First-principles data

Calculations on CaNi2P4 (Fddd, orthorhombic) with HSE06 yield a calculated E_gap of 0.0 eV.